According to PBE, ZnCd4S4Se in Cm has a unit cell volume (20 atoms) of 514.1 Å³ and a volume per atom of 25.71 Å³.

According to LDA, MoZrNb2Ta2N6 in #174 has a unit cell volume (12 atoms) of 134.8 Å³.

At the PET-OMAD-S (machine-learned potential) level, Zr2HfB2 in #12 shows a unit cell volume of 166.6 Å³ and a number of atoms in the cell of 10.

According to r2SCAN, ZnAu6Pd5 in #71 has a unit cell volume (24 atoms) of 385.7 Å³ and a volume per atom of 16.07 Å³.

According to r2SCAN, Sc4As3P in Pm-3m has a unit cell volume of 161.3 Å³, a number of formula units Z of 1 and a volume per atom of 20.16 Å³.

At the r2SCAN level, Zr8Hf3ScCsN16 in #166 shows a unit cell volume (hexagonal axes) of 1442 Å³, a number of formula units Z of 3 and a volume per atom of 16.58 Å³.

At the r2SCAN level, ordered PdGa0.5Al0.5 in #4 shows a unit cell volume of 116.2 Å³ and a number of atoms in the cell of 8.

According to PET-OMAD-S+D3(BJ) (machine-learned potential), IF3 in #36 (remark: doubtful: it relaxed to a cell whose proportions differ from the given one's by over 8%) has a unit cell volume of 268.7 Å³ and a number of atoms in the cell of 16.

At the revPBE+D3 level, zinc-blende HgSe in #216 shows a unit cell volume of 225.5 Å³ and a number of formula units Z of 4.

According to r2SCAN, Al6Cu5 in #71 has a unit cell volume (Z = 2) of 299.8 Å³.

According to PBEsol, PbCa3Se4 in #74 has a unit cell volume of 842.1 Å³ and a number of formula units Z of 4.

According to optB88-vdW, Pd3PtTi2 in #25 (remark: doubtful: it relaxed to a cell whose proportions differ from the given one's by over 8%) has a unit cell volume of 92.94 Å³ and a number of formula units Z of 1.

According to r2SCAN, AgAlS2 in R3m has a unit cell volume (hexagonal axes, 12 atoms) of 220.7 Å³.

At the PBEsol level, VTiSi in #129 shows a unit cell volume (6 atoms) of 84.49 Å³.

At the PBEsol level, Au2NiSr in #160 shows a unit cell volume (hexagonal axes) of 261.8 Å³ and a number of formula units Z of 3.

According to PET-OMat-S (machine-learned potential), In5Al2Sb7 in R3m has a unit cell volume (hexagonal axes, Z = 3) of 1455 Å³ and a volume per atom of 34.65 Å³.